[DFT (r2SCAN)] NdGeBO5 in P21/c: B/G ratio = 2.03, speed of longitudinal sound waves = 6.54 km s⁻¹, transverse speed of sound = 3.57 km s⁻¹, mean acoustic wave velocity = 3.98 km s⁻¹, Debye temp. = 519 K, κ_min = 1.5 W m-1 K-1
[HISS] LaGe₅ in Immm, Sn atom occupying a Ge lattice site (10-fold site), 1 out of 20: density of states within about 0.4 eV of the Fermi energy = 0.324 states/eV per atom